Simulation summary

PBEsol+DMFT at 600 K with a fixed double counting gives MgFe$_3$Cu$_2$Al$_4$ (P4/mmm) (double counting: fixed, bands: pbesol, kelvin: 600) a magnetic-ion character at the poorer band edge in DMFT, set to 0 if gapless or if a wide band determines the gap of 0.00 % and an electronic heat capacity coefficient by DMFT of 38 mJ/(mol K²). r2SCAN+DMFT at 600 K with a fixed double counting predicts that Mn$_3$FeSi$_4$ (R3) has a magnetic-ion character at the poorer band edge in DMFT, set to 0 if gapless or if a wide band determines the gap of 0.00 % and an electronic heat capacity coefficient by DMFT of 31.12 mJ/(mol K²).